Simulation summary

Mn3HgS2Te2 (No. 156); DFT (r2SCAN) (remark: not the ground state); total spin moment per formula unit: 15.00 μB
Nb3Ge2 (No. 127); DFT (r2SCAN); total spin moment per formula unit: 0.00 μB
OsTaO6 (No. 225); DFT (r2SCAN); total spin moment per formula unit: 0.00 μB
Cu4Al4PSe6Br (No. 216); DFT (PBEsol); total spin moment per formula unit: 0.00 μB